We ran r2SCAN+rVV10 on the (010) surface of SnGe3Te4 (Pmn21) (ending in Ge over SnTe4, from the bulk band edges) and found that its surface ionization potential is 4.30 eV.